Calculated properties

La3Mg2Pt3 (P63/mcm, No. 193) | r²SCAN | unit cell volume (Z = 2) 385.1 Å³
FeSnN2 (P3m1, No. 156) | rev-vdW-DF2 | unit cell volume 52.56 Å³ | number of formula units Z 1 | volume per atom 13.14 Å³
K2NaAlAs2 (Ibam) | r²SCAN | unit cell volume (24 atoms) 650.9 Å³ | volume per atom 27.12 Å³
LaAu2ZnAl2 (P-3m1) | PBEsol | unit cell volume (6 atoms) 118.1 Å³
MgZr3Pt2PdAl2 (Amm2) | HSEsol | unit cell volume 317.2 Å³ | number of atoms in the cell 18
HfMoInN (P-3m1, No. 164) | PBEsol | unit cell volume (8 atoms) 123.4 Å³ | volume per atom 15.43 Å³
Ga3AlN2Sb2 (Cm) | PET-MAD-S 1.6 (machine-learned potential) | unit cell volume 293.5 Å³ | number of formula units Z 2
Sc5As4Te (Immm, No. 71) | r²SCAN | unit cell volume (20 atoms) 429.4 Å³
BaLaPt4Ge4 (Pm, No. 6) | r²SCAN | unit cell volume (Z = 1) 202.5 Å³ | volume per atom 20.25 Å³
Y2ZnGeO6 (R3, No. 146) | LDA | unit cell volume (hexagonal axes, Z = 3) 328.7 Å³
Na3NbO4 (I-43m, No. 217) | r²SCAN | unit cell volume 771.2 Å³ | number of atoms in the cell 64
ZrNiAl-type GdPdAl | PET-OMat-S (machine-learned potential) | unit cell volume (9 atoms) 185.8 Å³
chalcopyrite CdGeP2 (I-42d, No. 122) | r²SCAN | unit cell volume (Z = 4) 359.2 Å³ | volume per atom 22.45 Å³
KBiSSe (R3m, No. 160) | PBEsol | unit cell volume (hexagonal axes) 337.5 Å³ | number of atoms in the cell 12 | volume per atom 28.13 Å³
Ga4NP2Sb (Pm, No. 6) | PBEsol | unit cell volume (Z = 1) 156.1 Å³ | volume per atom 19.51 Å³
Nd3Tb3CrBiTe (P-6, No. 174) | r²SCAN | unit cell volume (Z = 1) 273.2 Å³